DFT results

DFT (r2SCAN) gives Mn3NZn2 (P4132) a Mn 3d PDOS per atom integrated over occupied states of 5.7, a normalized first moment of the occupied Mn 3d projected density of states about E_F of -2.96 eV, a Zn 3d PDOS per atom integrated over occupied states of 10, a normalized first moment of the occupied Zn 3d projected density of states about E_F of -7.80 eV, a N 2p PDOS per atom integrated over occupied states of 4.4 and a normalized first moment of the occupied N 2p projected density of states about E_F of -5.72 eV. DFT (r2SCAN) predicts that LiNbCoGa (F-43m) has a Nb 4d PDOS per atom integrated over occupied states of 4.4, an occupied Nb 4d band centre relative to the VBM of -2.19 eV, a Co 3d PDOS per atom integrated over occupied states of 7.9, an occupied Co 3d band centre relative to the VBM of -1.76 eV, a Ga 4s PDOS per atom integrated over occupied states of 1.1 and an occupied Ga 4s band centre relative to the VBM of -7.13 eV. DFT (r2SCAN) predicts that Mn2Pd8Ga (Immm) has a Mn 3d PDOS per atom integrated over occupied states of 5.4, a normalized first moment of the occupied Mn 3d projected density of states about E_F of -3.01 eV, a Pd 4d PDOS per atom integrated over occupied states of 9.4, a normalized first moment of the occupied Pd 4d projected density of states about E_F of -2.68 eV, a Ga 4s PDOS per atom integrated over occupied states of 1.2 and a normalized first moment of the occupied Ga 4s projected density of states about E_F of -6.90 eV. r2SCAN+rVV10 gives C2H8NNaO6P2 (P-1) a N 2p PDOS per atom integrated over occupied states of 3.9, an occupied N 2p band centre relative to the VBM of -6.69 eV, a H 1s PDOS per atom integrated over occupied states of 0.5 and an occupied H 1s band centre relative to the VBM of -5.76 eV. DFT (r2SCAN) predicts that Cu9PdRh2 (P4/mmm) has a Rh 4d PDOS per atom integrated over occupied states of 8.6, a normalized first moment of the occupied Rh 4d projected density of states about E_F of -2.16 eV, a Pd 4d PDOS per atom integrated over occupied states of 9.5, a normalized first moment of the occupied Pd 4d projected density of states about E_F of -3.00 eV, a Cu 3d PDOS per atom integrated over occupied states of 9.8 and a normalized first moment of the occupied Cu 3d projected density of states about E_F of -2.59 eV. r2SCAN+rVV10 gives C8H12Ag2N4O6S (C2/c) a N 2p PDOS per atom integrated over occupied states of 3.2, an occupied N 2p band centre relative to the VBM of -5.43 eV, a H 1s PDOS per atom integrated over occupied states of 0.5, an occupied H 1s band centre relative to the VBM of -6.92 eV, a S 3p PDOS per atom integrated over occupied states of 1.2 and an occupied S 3p band centre relative to the VBM of -6.60 eV. DFT (r2SCAN) predicts that Cs3CuSn4 (Pmmn) has a Sn 5p PDOS per atom integrated over occupied states of 2.9 and an occupied Sn 5p band centre relative to the VBM of -1.43 eV. DFT (r2SCAN) predicts that GeN2Sr (I-42d) has a Ge 4s PDOS per atom integrated over occupied states of 0.9, an occupied Ge 4s band centre relative to the VBM of -9.87 eV, a Ge 4p PDOS per atom integrated over occupied states of 1.3, an occupied Ge 4p band centre relative to the VBM of -3.80 eV, a N 2p PDOS per atom integrated over occupied states of 4.5 and an occupied N 2p band centre relative to the VBM of -2.09 eV. DFT (r2SCAN) predicts that Y2Ni3Si2 (C2/m) has an Y 4d PDOS per atom integrated over occupied states of 2.2, a normalized first moment of the occupied Y 4d projected density of states about E_F of -2.19 eV, a Ni 3d PDOS per atom integrated over occupied states of 8.9, a normalized first moment of the occupied Ni 3d projected density of states about E_F of -2.04 eV, a Si 3p PDOS per atom integrated over occupied states of 3.1 and a normalized first moment of the occupied Si 3p projected density of states about E_F of -3.45 eV. r2SCAN+rVV10 predicts that Cd(C2H6OS)2(SCN)2 (P-1) has a C 2p PDOS per atom integrated over occupied states of 3.0, an occupied C 2p band centre relative to the VBM of -4.75 eV, an O 2p PDOS per atom integrated over occupied states of 4.9, an occupied O 2p band centre relative to the VBM of -3.01 eV, a S 3p PDOS per atom integrated over occupied states of 3.5 and an occupied S 3p band centre relative to the VBM of -2.89 eV. DFT (r2SCAN) gives ordered Ba0.5Ca2.5Zn2 (P4/mmm) a Ba 5p PDOS per atom integrated over occupied states of 6.0, a normalized first moment of the occupied Ba 5p projected density of states about E_F of -14.44 eV, a Zn 3d PDOS per atom integrated over occupied states of 10 and a normalized first moment of the occupied Zn 3d projected density of states about E_F of -7.13 eV. DFT (r2SCAN) gives CaLaGa (P63/mmc) a Ga 4p PDOS per atom integrated over occupied states of 2.6 and a normalized first moment of the occupied Ga 4p projected density of states about E_F of -1.19 eV. DFT (r2SCAN) predicts that PdRhTiZn (I-4m2) has a Zn 3d PDOS per atom integrated over occupied states of 10 and a normalized first moment of the occupied Zn 3d projected density of states about E_F of -7.41 eV. DFT (r2SCAN) gives Mg2MnPd3 (C2/m) a Mn 3d PDOS per atom integrated over occupied states of 5.4, a normalized first moment of the occupied Mn 3d projected density of states about E_F of -3.56 eV, a Pd 4d PDOS per atom integrated over occupied states of 9.6 and a normalized first moment of the occupied Pd 4d projected density of states about E_F of -3.46 eV. DFT (r2SCAN) gives La3Pt2Sn3 (Cmcm) a La 5d PDOS per atom integrated over occupied states of 2.1, a normalized first moment of the occupied La 5d projected density of states about E_F of -2.22 eV, a La 4f PDOS per atom integrated over occupied states of 0.2, a normalized first moment of the occupied La 4f projected density of states about E_F of -1.62 eV, a Pt 5d PDOS per atom integrated over occupied states of 9.0 and a normalized first moment of the occupied Pt 5d projected density of states about E_F of -3.21 eV. DFT (r2SCAN) gives La3Ni2Zn7 (R-3m) a La 5d PDOS per atom integrated over occupied states of 2.9, a normalized first moment of the occupied La 5d projected density of states about E_F of -2.03 eV, a La 4f PDOS per atom integrated over occupied states of 0.2, a normalized first moment of the occupied La 4f projected density of states about E_F of -1.32 eV, a Ni 3d PDOS per atom integrated over occupied states of 9.0 and a normalized first moment of the occupied Ni 3d projected density of states about E_F of -1.61 eV.